Task: estimate the DFT (r2SCAN) result for alpha-lanthanum metaborate.
Answer: calculated direct band gap 5.46 eV

Task: estimate the rSCAN result for VCrW6 (space group Pmmm, No. 47) (1/1 superlattice).
Answer: near-Fermi-level density of states (DOS, window half-width ≈ 0.4 eV) 0.450 states/eV per atom

Task: estimate the r2SCAN with HSE06 band edges result for C-site N (N_C) in α-dimagnesium tricarbide (4g (0.21, 0.88, 0), in the defect's most favourable growth limit) (remark: further charges may be stable).
Answer: formation energy in the +1 charge state with the Fermi level at the valence band maximum -0.23 eV and formation energy in the -1 charge state with the Fermi level at the valence band maximum 4.02 eV

Q: What does r2SCAN with HSE06 band edges give for C on O's site in CaCrO4 (space group I41/amd) (remark: further charges may be stable)?
A: The photoluminescence linewidth at room temperature for recombination of a conduction-band electron with the defect in charge state +2 is 0.59 eV.

Q: What does DFT-PBEsol give for ScAgGa (space group P-6m2) (+1.5% uniaxial strain along [1-100])?
A: The near-Fermi-level density of states (DOS, window half-width ≈ 0.2 eV) is 0.726 states/eV per atom, the mean Fermi velocity ⟨vF⟩ is 4.331 10⁵ m/s, the E_strained − E_unstrained is 2.056 meV per atom and the uniaxial tensile stress (negative in compression) is 2.314 GPa.

Task: estimate the HSE06 + SOC result for hole carriers in SrAl2Ge2O8 (space group P-3, No. 147) (remark: The holes are so heavy that they may hop rather than move in bands, which the calculation assumes).
Answer: Seebeck coefficient α for a doping density of 1e+18/cm³ at 900 K 866 μV/K, Seebeck coefficient α for a doping density of 1e+19/cm³ at 900 K 668 μV/K, Seebeck coefficient α for a doping density of 1e+20/cm³ at 900 K 470 μV/K and Seebeck coefficient α for a doping density of 1e+21/cm³ at 900 K 274 μV/K

Q: What does DFT (r2SCAN) give for Si vacancy in α-quartz SiO2 (space group P3221) (remark: the host may rearrange around v_Si(-2); v_Si(-3) may not be converged)?
A: The (-2/-3) level relative to the valence band maximum is 4.24 eV.

Q: What does DFT (r2SCAN) give for Bi2TeO6 (space group P21/c, No. 14) (at a temperature of 600 K)?
A: The upper cut-off frequency enclosing 50% of the integrated spectral thermal conductivity κ(ω) for 100 nm grains is 40 cm⁻¹ and the upper cut-off frequency enclosing 90% of the integrated spectral thermal conductivity κ(ω) for 100 nm grains is 261 cm⁻¹.